Computed values

B4PBiSb2 (space group Pmm2)
functional: PET-MAD-S 1.6 (machine-learned potential)
frequency of the lowest Γ-point optical mode (negative values denote imaginary frequencies): 86.67 cm-1

TaIrCu (space group Cmcm)
functional: r²SCAN
frequency of the lowest Γ-point optical mode (negative values denote imaginary frequencies): 60.62 cm-1

Sn3PbSi2 (space group Imm2), (100) plane strained biaxially by +3.6%
functional: PET-OMat-S (machine-learned potential)
frequency of the lowest Γ-point optical mode (negative values denote imaginary frequencies): 37.07 cm-1

Pd5PtAg2 (space group P2/m)
functional: EAM (force field)
frequency of the lowest Γ-point optical mode (negative values denote imaginary frequencies): 53.95 cm-1

CuGaCl4 (space group I-4), under biaxial strain of +2% in the (001) plane, other dimensions fixed
functional: GGA-PBEsol
frequency of the lowest Γ-point optical mode (negative values denote imaginary frequencies): 48.98 cm-1
orientationally averaged electronic relative permittivity εr,∞: 3.302
orientationally averaged refractive index in the long-wavelength limit: 1.817
birefringence (ne − no): 0.081

ordered BeS0.2Te0.8 (space group R3m), (10-10) plane strained biaxially by +2%
functional: GGA-PBEsol
frequency of the lowest Γ-point optical mode (negative values denote imaginary frequencies): 47.25 cm-1

cubic BaF2, (110) plane strained biaxially by -1.6%
functional: PET-OMat-S (machine-learned potential)
frequency of the lowest Γ-point optical mode (negative values denote imaginary frequencies): 171.1 cm-1
directionally averaged lattice thermal conductivity κL at 300 K: 6.168 W/(m K)
κl,avg (300 K, no isotope scattering): 6.182 W/(m K)
experimental value: unstrained BaF2 (Fm-3m): thermal conductivity 11.3 W/(m K) (single crystal, 303 K)

PbHgSe2 (space group R3m)
functional: rVV10
frequency of the lowest Γ-point optical mode (negative values denote imaginary frequencies): 12.72 cm-1

H3SBr (space group R3m)
functional: PET-OMat-S+D3(BJ) (machine-learned potential)
frequency of the lowest Γ-point optical mode (negative values denote imaginary frequencies): 118.7 cm-1

COS (space group R3m), 3 GPa
functional: rVV10
frequency of the lowest Γ-point optical mode (negative values denote imaginary frequencies): 153.7 cm-1

TaNbV2O10 (space group Amm2)
functional: r²SCAN
frequency of the lowest Γ-point optical mode (negative values denote imaginary frequencies): -81.50 cm-1
orientationally averaged electronic relative permittivity εr,∞: 4.857
orientationally averaged refractive index in the long-wavelength limit: 2.204

KInRuH6 (space group P312)
functional: r²SCAN
frequency of the lowest Γ-point optical mode (negative values denote imaginary frequencies): 72.88 cm-1

CsTlK2I4 (space group P2/m)
functional: DFT-LDA
frequency of the lowest Γ-point optical mode (negative values denote imaginary frequencies): 20.32 cm-1

PtS (space group P42/m), -4.5% uniaxial strain along [110], other dimensions held
functional: r²SCAN
frequency of the lowest Γ-point optical mode (negative values denote imaginary frequencies): 81.44 cm-1

Mg3Zn3S5Se (space group P3m1)
functional: r²SCAN
frequency of the lowest Γ-point optical mode (negative values denote imaginary frequencies): 33.83 cm-1
orientationally averaged electronic relative permittivity εr,∞: 4.663
orientationally averaged refractive index in the long-wavelength limit: 2.159
birefringence (ne − no): -0.041

La2GaAl2Ge (space group P-6m2), (0001) plane strained biaxially by -0.5%
functional: GGA-PBEsol
frequency of the lowest Γ-point optical mode (negative values denote imaginary frequencies): 38.06 cm-1

B2 CoGa, under +6.75% shear between [001] and [110]
functional: GGA-PBEsol
frequency of the lowest Γ-point optical mode (negative values denote imaginary frequencies): 202.5 cm-1

2H delafossite CuAlO2, 8 GPa
functional: r²SCAN
frequency of the lowest Γ-point optical mode (negative values denote imaginary frequencies): 71.17 cm-1
directionally averaged lattice thermal conductivity κL at 300 K: 85.31 W/(m K)
κL (⊥ c, 300 K): 80.26 W/(m K)
c-axis phonon thermal conductivity κph at T = 300 K: 95.41 W/(m K)
κl,avg (300 K, no isotope scattering): 86.77 W/(m K)
experimental value: CuAlO2 (delafossite, R-3m) at ambient pressure: thermal conductivity 3.5 W/(m K) (298 K), thermal conductivity 3.5 W/(m K) (298 K, bulk material)

Cu2GaAlSe4 (space group I-4), under +5.4% shear between [110] and [001]
functional: HSE
frequency of the lowest Γ-point optical mode (negative values denote imaginary frequencies): 63.42 cm-1

PtPbPO6 (space group P312), on the lattice of PtPbAsO6
functional: HSE
frequency of the lowest Γ-point optical mode (negative values denote imaginary frequencies): 91.17 cm-1

BaMgSiSn2 (space group I-4m2), on the lattice of BaMgGaSn2
functional: HSE
frequency of the lowest Γ-point optical mode (negative values denote imaginary frequencies): 48.49 cm-1

CuPdIn (space group C2/m)
functional: GGA-PBEsol
frequency of the lowest Γ-point optical mode (negative values denote imaginary frequencies): 64.02 cm-1
electron-phonon coupling strength λ: 0.364
mean free path of electrons at 300 K: 10.64 nm

Hg3Cd5S5Se3 (space group P3m1), in the unit cell of Hg3Zn5S5Se3
functional: PET-MAD-S 1.6 (machine-learned potential)
frequency of the lowest Γ-point optical mode (negative values denote imaginary frequencies): -28.17 cm-1

NaDyS2 (space group R-3m), +1% biaxial strain in the (11-20) plane
functional: MACE-MPA-0 (machine-learned potential)
frequency of the lowest Γ-point optical mode (negative values denote imaginary frequencies): 110.1 cm-1

Sc2O3 (space group P63/mmc), on the lattice of In2O3
functional: r²SCAN
remark: doubtful: two programs disagree under PBEsol
frequency of the lowest Γ-point optical mode (negative values denote imaginary frequencies): 51.13 cm-1

InPbTe (space group R-3m)
functional: r2SCAN+rVV10
frequency of the lowest Γ-point optical mode (negative values denote imaginary frequencies): 17.11 cm-1

ZnGaAlS2O2 (space group C2), under biaxial strain of +2% in the (001) plane, other dimensions fixed
functional: GGA-PBEsol
frequency of the lowest Γ-point optical mode (negative values denote imaginary frequencies): 102.6 cm-1

Pb3HgTe4 (space group C2/m)
functional: GFN1-xTB (tight binding)
frequency of the lowest Γ-point optical mode (negative values denote imaginary frequencies): 64.29 cm-1

diamond (C), under +2.25% shear between [001] and [110]
functional: GFN1-xTB (tight binding)
frequency of the lowest Γ-point optical mode (negative values denote imaginary frequencies): 1297 cm-1

LaHBrI (space group R3m), in the unit cell of LaFBrI
functional: HSE06+D3
frequency of the lowest Γ-point optical mode (negative values denote imaginary frequencies): 78.17 cm-1

La2Co2AlSi (space group P4mm)
functional: PET-OMat-S (machine-learned potential)
frequency of the lowest Γ-point optical mode (negative values denote imaginary frequencies): 85.45 cm-1

K2CaH4 (space group I4/mmm)
functional: GGA-PBEsol
frequency of the lowest Γ-point optical mode (negative values denote imaginary frequencies): 75.15 cm-1